DFT results

RbAgCmTe3 in Cmcm; r²SCAN+rVV10; formation energy with SOC: -1.027 eV/atom; density of states at the Fermi energy including spin-orbit interaction: 0.48 per eV per atom